Simulation summary

When C14H18N2OS (P-1) is calculated with r2SCAN+rVV10, the hole mass 2° off [1−10] is 4.0 m₀, the hole mass 16° off [01−1] is 7.2 m₀ and the hole mass 9° off [111] is 34 m₀.
We ran r2SCAN+rVV10 on monoclinic NpCe2K2S6 (C2/m, No. 12) and found that its hole eff. mass (b direction) is 18 m₀ and its hole mass along the a-axis is 18 m₀.